First-principles data

- NaF, neutral F vacancy, rock-salt, charge 0, unpaired electrons: 1: CCSD(T) embedded in RPA+ (remark: not checked against measurements) formation energy (against half a free F2 molecule) 7.17 eV
- Al2HfO5 glass, tin-on-hafnium substitution, averaged over sites, E_F = E_VBM, μ_Sn from grey Sn, μ_Hf from hcp Hf: DFT-r2SCAN (remark: the same calculation in HSE06 failed its lab check; a learned potential made the glass) formation energy (charge +1) 6.01 eV, formation energy (charge 0) 6.22 eV, formation energy (charge -1) 9.68 eV, formation energy (charge -2) 12.48 eV
- SiO2 glass, cobalt at an interstitial site, at the VBM, averaged over sites, with fcc cobalt as the elemental reference: DFT-r2SCAN (remark: the same calculation in HSE06 failed its lab check; a learned potential made the glass) formation energy (charge +2) -1.70 eV, formation energy (charge +1) -0.38 eV, formation energy (charge 0) 3.99 eV
- TeO2 glass, nickel-on-tellurium substitution, mean over sites, Fermi level at the valence band's top, against fcc Ni and trigonal Te: DFT-r2SCAN (remark: the same calculation in HSE06 failed its lab check; a learned potential made the glass) formation energy (charge +1) 0.09 eV, formation energy (charge 0) 0.80 eV, formation energy (charge -1) 2.06 eV, formation energy (charge -2) 2.91 eV, formation energy (charge -3) 5.41 eV
- Al3NO3 glass, fluorine-on-nitrogen substitution, site average at E_F = E_v, μ values from the F2 and N2 molecules: DFT-HSE06 (remark: this method failed its lab check in oxides; a learned potential made the glass; the carrier often lies away from the defect) formation energy (charge -1) 4.43 eV
- Si2N2O glass, antisite oxygen on the nitrogen site, site average at E_F = E_v, μ values from the O2 and N2 molecules: DFT-HSE06 (remark: this method failed its lab check in oxides; a learned potential made the glass; a lower structure may be missing; the carrier often lies away from the defect) formation energy (charge -1) 1.37 eV
- Si4N2O5 glass, tellurium-on-silicon substitution, average over substitution sites, Fermi energy at E_v, relative to trigonal tellurium and elemental silicon: DFT-r2SCAN (remark: the same calculation in HSE06 failed its lab check in oxides; a learned potential made the glass) formation energy (charge +2) 7.62 eV, formation energy (charge +1) 6.59 eV, formation energy (charge 0) 6.55 eV, formation energy (charge -1) 9.63 eV
- amorphous ZrO2, Yb on Zr's site, mean over sites, Fermi level at the valence band's top, against fcc Yb and ω-Zr: DFT-r2SCAN (remark: the same calculation in HSE06 failed its lab check; a learned potential made the glass; a lower structure may be missing) formation energy (charge 0) 3.04 eV
- InGaZnO4 glass, copper at an interstitial site, at the VBM, averaged over sites, with fcc copper as the elemental reference: DFT-r2SCAN (remark: the same calculation in HSE06 failed its lab check; a learned potential made the glass) formation energy (charge +3) -1.85 eV, formation energy (charge +2) -1.90 eV, formation energy (charge +1) -0.80 eV
- La2O3 glass, rhodium-on-lanthanum substitution, site-averaged, E_F at VBM, μ from fcc Rh and dhcp La: DFT-r2SCAN (remark: the same calculation in HSE06 failed its lab check; a learned potential made the glass) formation energy (charge +1) 6.44 eV, formation energy (charge 0) 7.46 eV, formation energy (charge -1) 9.13 eV, formation energy (charge -2) 11.39 eV
- amorphous SnO2, C on O's site, mean over sites, Fermi level at the valence band's top, against graphite and O2 molecules: DFT-r2SCAN (remark: the same calculation in HSE06 failed its lab check; a learned potential made the glass; only 2 of 6 sites gave a value) formation energy (charge -1) 8.40 eV
- SiN1.333 glass, hydrogen-on-nitrogen substitution, site average at E_F = E_v, μ values from the H2 and N2 molecules: DFT-r2SCAN (remark: the same calculation in HSE06 failed its lab check in oxides; a learned potential made the glass; a lower structure may be missing) formation energy (charge +2) 2.04 eV, formation energy (charge +1) 3.28 eV, formation energy (charge 0) 3.65 eV, formation energy (charge -1) 6.19 eV